crystal	space group	method	ionization potential of the 2D sheet [eV]	electron affinity EEA of the free-standing monolayer [eV]	vertical distance between the top and bottom atoms of a layer [Å]	center-to-center distance between adjacent layers in the bulk [Å]	distance of closest approach between atoms of different layers [Å]
monoclinic BiLiI4	P2/m	r2SCAN+rVV10	6.59	4.19	3.68	6.97	4.16
monoclinic AlIn2BiSe6	C2/c	r2SCAN+rVV10	6.05	4.13	3.32	6.01	3.19